Calculated properties

* L21 GaMnNi<sub>2</sub>: HSEsol cell volume per atom 12.2 A^3/atom